formula, space group, method, result
Ta2Ti3Mn, R-3m, AM05, "unit cell volume (hexagonal axes, 18 atoms) 278.7 Å³"
AlB2-type NbB2, P6/mmm, vdW-DF2, unit cell volume 29.04 Å³; number of atoms in the cell 3
La2InGa2, Cmmm, r²SCAN, unit cell volume (10 atoms) 265.3 Å³
TiSiC2, P3m1, PET-MAD-S 1.6 (machine-learned potential), unit cell volume 92.97 Å³; number of formula units Z 2